MEAM (force field) gives CoFe (R-3m) a conventional cell volume (hexagonal axes, 6 atoms) of 69.41 Å³.
r2SCAN predicts that La2CrReO8 (lanthanum chromium rhenium oxide) (P-1, #2) has a unit cell volume of 154.0 Å³ and a number of atoms in the cell of 12.
r2SCAN predicts that CaMg3Si3O10 (P-1, #2) has a volume of the conventional unit cell of 722.8 Å³ and a number of formula units Z of 4.
r2SCAN0 predicts that Zn3BeTe4 (zinc beryllium telluride) (I-42m, #121) has a cell volume V of 429.1 Å³ and a number of formula units Z of 2.
r2SCAN predicts that CaLa3Pt2Si2 (calcium lanthanum platinum silicide) (Cm, #8) has a unit-cell volume (32 atoms) of 814.7 Å³.
rev-vdW-DF2 gives TlGeF3 (Cm) a unit-cell volume of 199.8 Å³ and a number of atoms in the cell of 10.
r2SCAN gives YSc3 intermetallic (Imm2, #44) a unit cell volume of 216.8 Å³ and a number of formula units Z of 2.
r2SCAN+rVV10 predicts that Zn2OTe (I-42d, #122) has a cell volume (16 atoms) of 291.8 Å³ and a volume per atom of 18.24 Å³.
r2SCAN+D4 gives orthorhombic LaInO3 (Pnma) a volume of the unit cell of 279.6 Å³ and a number of atoms in the cell of 20.
PET-OMAD-S (machine-learned potential) gives BaMgAg intermetallic (P-6m2, #187) a volume of the conventional unit cell of 94.92 Å³, a number of atoms in the cell of 3 and a volume per atom of 31.64 Å³.
PET-OMat-S (machine-learned potential) gives Ag2Al3 intermetallic (P-3m1, #164) a unit cell volume (Z = 1) of 91.46 Å³ and a volume per atom of 18.29 Å³.
r2SCAN gives NaGaBr2F2 (Cmcm) a conventional cell volume (Z = 4) of 529.9 Å³ and a volume per atom of 22.08 Å³.
PET-OMat-S (machine-learned potential) gives CuScBiCrO6 (Cm, #8) a cell volume (20 atoms) of 238.8 Å³.
LDA predicts that LaAlTe2 (lanthanum aluminum telluride) (Pm, #6) has a unit cell volume (4 atoms) of 109.9 Å³.
PBEsol gives Zn3Cd3S2SeTe3 (Cm) a unit cell volume of 642.3 Å³ and a number of atoms in the cell of 24.
PBEsol predicts that Pb4SnSe2Te3 (R3m, #160) has a conventional cell volume (hexagonal axes, Z = 3) of 926.2 Å³.